Calculated properties

Mg₃B₄O (space group P3m1, #156) by r2SCAN → density 2.71 g/cm³, energy above competing phases 93 meV/atom, cohesive energy 4.88 eV/atom, states at Fermi level 0.21 per eV per atom
MgNbCuNi (space group F4̄3m, #216) by r2SCAN → density 6.966 g/cm³, mean distance to the nearest neighbour 2.647 Å, lattice constant a 6.112 Å, mean distance from the Cu site to its 8 nearest neighbours 2.647 Å
CrSi (space group Cmcm) by r2SCAN → density 5.08 g/cm³, cohesive energy 4.18 eV/atom, states at Fermi level 0.376 per eV per atom [expt.: CrSi (cubic, P213): density 5.43 g/cm³ (theoretical density)]
NiMo₂Cl₈ (space group C2/m, #12) by r2SCAN+U+rVV10 → density 3.51 g/cm³, energy above competing phases 102 meV/atom
LaInCaTe₃ (space group Cmcm, #63) by HSE06 → density 4.640 g/cm³, mean distance to the nearest neighbour 3.104 Å, lattice constant a 4.655 Å, lattice constant b 16.25 Å, lattice constant c 12.80 Å, mean distance from the Ca site to its 4 nearest neighbours 3.081 Å
Zn₇FeGaO₁₀ (space group R3m, #160) by r2SCAN+U → density 5.67 g/cm³, energy above competing phases 44 meV/atom
NpRh₄Zn₃ (space group P4/mmm, #123) by r2SCAN → density 11.80 g/cm³, energy above competing phases 0 meV/atom, cohesive energy 4.37 eV/atom, states at Fermi level 0.54 per eV per atom
Ru₂TiGe (space group P6₃/mmc, #194) by r2SCAN+rVV10 → density 8.90 g/cm³, energy above competing phases 454 meV/atom, cohesive energy 5.92 eV/atom, states at Fermi level 1.05 per eV per atom